Calculated properties

* α-titanium: DFT-LDA cell volume V 32.23 Å³, number of atoms in the cell 2
* β-quartz silicon(IV) oxide: rigid-ion Morse (force field) cell volume V 124.6 Å³, number of formula units Z 3
* RuIrSi2 in P4/mmm: DFT (r2SCAN) cell volume V 51.42 Å³, number of formula units Z 1
* rock-salt SiC in Fm-3m: DFT (PBEsol) cell volume V (Z = 4) 65.62 Å³, volume per atom 8.203 Å³
* Zr4GeSb7 in Pm: DFT (PBEsol) cell volume V (12 atoms) 273.0 Å³
* Zn4MnSe4Te in I-4: DFT (r2SCAN) cell volume V 487.0 Å³, number of atoms in the cell 20
* Bi2Ti2Cr2O11 in C2/m: PBE+U cell volume V (Z = 2) 416.2 Å³
* TaNb3Sb4 in Fdd2: DFT (PBE) cell volume V 1373 Å³, number of formula units Z 8
* La3AlS in Pm-3m: DFT (r2SCAN) cell volume V 165.2 Å³, number of formula units Z 1
* Ag2ZnI4 in I-4: HISS+SOC cell volume V (Z = 2) 509.8 Å³
* Li3Hg2In3Se6S2 in P1: hybrid DFT (HSE06) cell volume V (16 atoms) 418.6 Å³
* BaBi in P-6m2: PET-MAD-S 1.6 (machine-learned potential) (remark: doubtful) cell volume V (4 atoms) 179.9 Å³
* Mg6SiGe2 in Immm: DFT (PBE) cell volume V (18 atoms) 392.3 Å³, volume per atom 21.80 Å³
* NaLi2PO4 in Pmn21: DFT (r2SCAN) cell volume V (Z = 2) 167.2 Å³
* ZrTaAu8 in Cmmm: DFT (PBEsol) (remark: doubtful: it relaxed to a cell whose proportions differ from the given one's by over 8%) cell volume V 348.3 Å³, number of formula units Z 2
* In8P5As3 in Pm: GFN1-xTB (tight binding) cell volume V 433.4 Å³, number of formula units Z 1
* C9H5Cl2NO in P2/c: r²SCAN+rVV10 cell volume V (72 atoms) 814.3 Å³
* BaMnSO in P2_1/m: r²SCAN+rVV10 cell volume V 158.6 Å³, number of atoms in the cell 8, volume per atom 19.82 Å³
* LiZnSH in R-3m: PET-MAD-S 1.6 (machine-learned potential) cell volume V (hexagonal axes, 24 atoms) 344.4 Å³, volume per atom 14.35 Å³
* Pd2As in P-62m: DFT (r2SCAN) cell volume V (Z = 3) 141.0 Å³
* AcSbS3 in P212121: r²SCAN+rVV10 cell volume V (Z = 4) 505.0 Å³
* K3NbO4 in Imm2: SCAN+rVV10 cell volume V (Z = 2) 342.5 Å³
* Ta2Ru in P-3m1: PET-MAD-S 1.6 (machine-learned potential) cell volume V 98.00 Å³, number of formula units Z 2
* NaCl-type yttrium monoantimonide: DFT (PBEsol) cell volume V (Z = 4) 228.2 Å³